We ran r2SCAN on Sr3Ge2Si2 (Immm) and found that its formation energy per atom is -0.56 eV/atom.

We ran r2SCAN on Sr3Pd (Pnma) and found that its formation energy per atom is -0.35 eV/atom.

We ran PBEsol on Mg4IrAuIn2 (P-6m2) and found that its formation energy per atom is -0.33 eV/atom.

When InGa2BAs4 (Pm) is calculated with WC (remark: doubtful: it includes the strain energy of another functional's geometry), the formation energy per atom is -0.06 eV/atom.

When Cu2Ag (P-3m1) is calculated with MS-PBEl, the formation energy per atom is 0.13 eV/atom.

When Mg3Cd5S5Te3 (P3m1) is calculated with r2SCAN+rVV10+SOC (remark: doubtful: it includes the strain energy of another functional's geometry), the formation energy per atom is -0.94 eV/atom.

When Ti4Al2CO (P-3m1) is calculated with HSE06, the formation energy per atom is -1.15 eV/atom.

We ran r2SCAN on Ca2Ge3O8 (C2/m) and found that its formation energy per atom is -2.36 eV/atom.

When BaSrSc4S4Se4 (C222) is calculated with PET-OMAD-S (machine-learned potential), the formation energy per atom is -1.76 eV/atom.

We ran MS-PBEl on YInTe2 (Amm2) and found that its formation energy per atom is -0.98 eV/atom.

We ran r2SCAN+rVV10 on C6H13NO4 (P2/c) and found that its formation energy per atom is -0.51 eV/atom.

We ran r2SCAN on KPdBrF2 (Cmcm) and found that its formation energy per atom is -1.76 eV/atom.

We ran r2SCAN on Ba3La2Y2O9 (R3) and found that its formation energy per atom is -3.45 eV/atom.

We ran BEEF-vdW on HfTi2C (Cmmm) and found that its formation energy per atom is -0.45 eV/atom.

We ran r2SCAN on ScCsMo2O8 (P-3m1) and found that its formation energy per atom is -2.63 eV/atom.

We ran r2SCAN+rVV10 on La8Ge3Se5 (R-3m) and found that its formation energy per atom is -1.86 eV/atom.

When Na3Se4 (P-6m2) is calculated with r2SCAN+rVV10, the formation energy per atom is -0.77 eV/atom.

We ran rev-vdW-DF2 on Cu3Mg(OH)6Cl2 (P-3m1) and found that its formation energy per atom is -1.11 eV/atom.

When FeRu5Al4 (P4/mmm) is calculated with r2SCAN, the formation energy per atom is -0.57 eV/atom.

We ran r2SCAN+rVV10 on PbBiTe3 (R3m) and found that its formation energy per atom is -0.24 eV/atom.

When Ba2BiSb3O8 (Cm) is calculated with r2SCAN+D3(BJ), the formation energy per atom is -2.02 eV/atom.

We ran SevenNet-l3i5 (machine-learned potential) on Ca3Ga3Si2SbO14 (P321) and found that its formation energy per atom is -2.45 eV/atom.

We ran PET-OMAD-S (machine-learned potential) on Sc2TeS (R3m) and found that its formation energy per atom is -1.65 eV/atom.

When Ta4Mo3 (C2/m) is calculated with RPA@r2SCAN, the formation energy per atom is -0.16 eV/atom.